First-principles data

Compound  Space group  Theory  Remark  Zone-center transverse-optic mode frequency ω_TO [cm⁻¹]  measured
alpha-CuGaO₂  -  RPBE  the highest polar mode's  560  -
zinc-blende ZnS  F4̄3m  DFT (r2SCAN)  -  273  zone-centre TO phonon 271 cm⁻¹ (cubic, 298 K, Raman scattering)